Computed values

the Ca-Y-Rh compound CaYRh2 (space group P4/mmm) was studied in DFT-r2SCAN, where its principal component of the electric field gradient at the calcium site equals -0.56 ×10²¹ V/m², its EFG asymmetry parameter η at the Ca site equals 0.00, its absolute value of the nuclear quadrupole coupling constant of calcium equals 0.554 MHz, its highest-frequency Ca NQR line equals 0.119 MHz, its principal component of the electric field gradient at the yttrium site equals 1.34 ×10²¹ V/m² and its EFG asymmetry parameter η at the Y site equals 0.00.
Within r2SCAN+rVV10, the rubidium sodium cadmium phosphide Rb2Na2CdP2 (space group R-3m) is found to have a principal component of the electric field gradient at the rubidium site of 0.39 ×10²¹ V/m², an EFG asymmetry parameter η at the Rb site of 0.00, an absolute value of the nuclear quadrupole coupling constant of rubidium of 1.26 MHz, a highest-frequency Rb NQR line of 0.628 MHz, a principal component of the electric field gradient at the sodium site of 1.60 ×10²¹ V/m² and an EFG asymmetry parameter η at the Na site of 0.00.
NaSn2VBr8 (space group P2/m) was studied in r2SCAN+U+rVV10, where its principal component of the electric field gradient at the vanadium site equals -6.53 ×10²¹ V/m², its EFG asymmetry parameter η at the V site equals 0.51, its absolute value of the nuclear quadrupole coupling constant of vanadium equals 8.21 MHz and its highest-frequency V NQR line equals 1.71 MHz.
Sr8P5I (space group I-4) was studied in r2SCAN+rVV10, where its principal component of the electric field gradient at the iodine site equals 3.13 ×10²¹ V/m², its EFG asymmetry parameter η at the I site equals 0.00, its absolute value of the nuclear quadrupole coupling constant of iodine equals 52.1 MHz and its highest-frequency I NQR line equals 15.6 MHz.
K3InSi2O7 (space group P6_3/mmc) was studied in DFT-r2SCAN, where its principal component of the electric field gradient at the indium site equals -0.53 ×10²¹ V/m², its EFG asymmetry parameter η at the In site equals 0.00, its absolute value of the nuclear quadrupole coupling constant of indium equals 9.88 MHz, its highest-frequency In NQR line equals 1.65 MHz, its principal component of the electric field gradient at the silicon site equals 2.33 ×10²¹ V/m² and its EFG asymmetry parameter η at the Si site equals 0.00.
Within DFT-r2SCAN, the yttrium ruthenium zinc boride YRu2Zn2B (space group P4/mmm) is found to have a principal component of the electric field gradient at the yttrium site of -9.25 ×10²¹ V/m², an EFG asymmetry parameter η at the Y site of 0.00, a principal component of the electric field gradient at the ruthenium site of 12.0 ×10²¹ V/m², an EFG asymmetry parameter η at the Ru site of 0.46, an absolute value of the nuclear quadrupole coupling constant of ruthenium of 133 MHz and a highest-frequency Ru NQR line of 38.5 MHz.
Within DFT-r2SCAN, the Mg-Zr-Ga compound MgZrGa2 (space group P4/mmm) is found to have a principal component of the electric field gradient at the magnesium site of 1.45 ×10²¹ V/m², an EFG asymmetry parameter η at the Mg site of 0.00, an absolute value of the nuclear quadrupole coupling constant of magnesium of 6.98 MHz, a highest-frequency Mg NQR line of 2.09 MHz, a principal component of the electric field gradient at the zirconium site of -1.15 ×10²¹ V/m² and an EFG asymmetry parameter η at the Zr site of 0.00.